Simulation summary

## NiAgSb6 [C2/m]
r²SCAN+rVV10 results
energy above the hull (EAH): 89 meV/atom
cohesive energy: 3.10 eV per atom
electronic DOS g(E_F): 0.48 per eV per atom
band value of the electronic specific heat coefficient: 9.12 mJ/(mol K²)
ρ: 7.06 g cm⁻³
ΔH_f (incl. SOC): 0.013 eV per atom

## Ca3Pt6Al2 [Im-3m]
DFT (r2SCAN) results
energy above the hull (EAH): 45 meV/atom
cohesive energy: 5.38 eV per atom
electronic DOS g(E_F): 0.35 per eV per atom
band value of the electronic specific heat coefficient: 9.0 mJ/(mol K²)
ρ: 10.45 g cm⁻³
ΔH_f (incl. SOC): -1.024 eV per atom